formula  space group  case  measured  method  remark  result
rhombohedral Ga$_{4}$B$_{6}$O$_{15}$  R3  -  -  DFT (r2SCAN)  -  m*$_{DOS}$ (electrons) 0.53 m0; effective conduction band density of states (300 K) 9.7e+18 cm^-3; energy separation to the next conduction band 1.50 eV; hole effective mass 3.7 m0; effective hole mass for density of states calculations 5.6 m0; valence-band effective DOS at room temperature 3.4e+20 cm^-3
orthorhombic BiAlO$_{3}$  Pcca  -  -  DFT (r2SCAN)  -  strongest IR peak position 699 1/cm; band strength A of the most intense IR absorption 767 km/mol; combined IR intensity of all vibrational modes 4535 km/mol; largest ω$_{LO}$ among the polar modes 842 1/cm
SrPt2Al  Pnma  -  -  DFT (r2SCAN)  -  ρ × λ (worst axis) 30.9 ×10⁻¹⁶ Ω m²
monoclinic K$_{2}$CaNpSe$_{4}$  P2/m  -  -  hybrid DFT (HSE06)  -  calculated smallest direct gap 2.19 eV
(110) cubic La$_{3}$Bi$_{3}$O$_{11}$ surface  Pn$\bar{3}$  -  -  DFT (r2SCAN)  perhaps lowered by a distortion  surface energy 0.51 J/m²
AlB2-type ThNi$_{2}$(0001)/tetragonal LaOF(101)  -  -  -  r²SCAN+rVV10  this method failed a lab check: work of separation  work of interfacial separation 1.23 J/m²
orthorhombic HfZr$_{6}$C$_{2}$N$_{5}$  Imm2  O-on-C substitution (O$_\text{C}$) (next to 2 Hf and 4 Zr), 1 in every 4 substituted  -  hybrid DFT (HSE06)  -  electronic DOS in a window of about ±0.4 eV centered on the Fermi energy 0.241 states/eV per atom
cubic BaRhAs  P2$_{1}$3  -  -  r²SCAN+rVV10  -  reflection dip wavelength λ$_{dip}$ 740 nm; reflectance at the local minimum of the reflection spectrum 40 %
trigonal Cr$_{2}$C  P$\bar{3}$m1  -  -  r²SCAN+SOC  -  magnetic anisotropy energy density 0.20 MJ/m³; MAE 0.019 meV per magnetic atom
RbK2PuBr6  P2_1/c  -  -  r²SCAN+rVV10  -  volume per atom 36.7 Å³/atom
(11$\bar{2}$0) rhombohedral Y$_{5}$N surface  R$\bar{3}$m  6.9 Å thick  -  HSEsol  -  calculated E$_{gap}$ 0.00 eV
Fe14CoGa  Cmmm  -  -  DFT (r2SCAN)  -  maximum local magnetic moment 2.83 μ_B; magnetic polarization J 2.38 T; Fermi-level spin polarization magnitude 35 %; lowest energy among non-FM spin configurations, referenced to FM 99 meV per magnetic atom
Al2O3  P21/c  -  Al2O3 (corundum, R-3c): density = 3.99 g/cm³ (ruby); Al2O3 (phase not stated): cohesive energy = 3076 kJ/mol (298.15 K, enthalpy of atomisation at 298 K)  DFT (r2SCAN)  -  convex hull distance ΔE$_{hull}$ 109 meV/atom; cohesive energy of the solid 6.34 eV per atom; theoretical density 3.22 g/cc
orthorhombic SO$_{2}$  Aea2  -  -  hybrid DFT (HSE06)  -  calculated smallest direct gap 4.84 eV
K3Pr2ErTe6  C2/m  -  -  r²SCAN+rVV10  4f levels left out  convex hull distance ΔE$_{hull}$ 5 meV/atom; theoretical density 5.07 g/cc; SOC-corrected formation energy -1.644 eV per atom
trigonal RuAl$_{4}$Ni$_{5}$  P3m1  -  -  DFT (PBEsol)  -  volume per atom 12.6 Å³/atom
film of W(110) on ZrO$_{2}$($\bar{1}$11) (baddeleyite type)  -  -  -  r²SCAN+rVV10  this method failed a lab check: a work of adhesion's change between two substrates  work of separation (WoS) 1.82 J/m²; adhesion work (no more than twice the surface energy of the metal) 1.82 J/m²; wetting angle 122 °
tetragonal Ti$_{8}$NiZn$_{3}$  P4/mmm  -  -  DFT (r2SCAN)  -  magnetic moment 0.00 μ_B/atom
cubic Y$_{3}$InO  Pm$\bar{3}$m  -  -  BEEF-vdW  -  wavenumber of the lowest-lying optical phonon at the Brillouin zone centre (negative if imaginary) 110.7 1/cm
tetragonal Ba$_{2}$Br$_{3}$Cl  P$\bar{4}$m2  -  -  r²SCAN+rVV10  -  magnitude of C$_{Q}$(Cl) 0.620 MHz; position of the highest-frequency peak in the chlorine NQR spectrum 0.310 MHz
rhombohedral LuAlO$_{3}$  R3m  -  -  HSE06+BSE  -  median optical transition energy 8.661 eV
hexagonal Sr$_{2}$YZn$_{6}$  P6/mmm  -  -  DFT (r2SCAN)  -  interband imaginary permittivity ε″ at 0.5 eV 50; interband imaginary permittivity ε″ at 0.75 eV 32; interband imaginary permittivity ε″ at 1 eV 27; interband imaginary permittivity ε″ at 1.25 eV 23; interband imaginary permittivity ε″ at 1.5 eV 15; interband imaginary permittivity ε″ at 2 eV 7.1
C14 Laves phase TiFe$_{2}$  P6$_{3}$/mmc  dilute Sc solute  -  DFT (r2SCAN)  it replaces Ti  solution energy E$_{sol}$ at solute saturation 0.12 eV; solute relaxation volume 4.4 Å³ per solute atom; impurity moment μ$_{imp}$ -0.5 μ_B
SrAgZn  P-6m2  -  -  DFT (r2SCAN)  -  small-sphere absorption in water over the 400–700 nm range 23 μm²/μm³; small-sphere absorption in water over the 700–1350 nm range 8.7 μm²/μm³